Hf [Cmcm] was studied in r²SCAN, where its Bader volume averaged over Hf sites equals 22.2 Å3.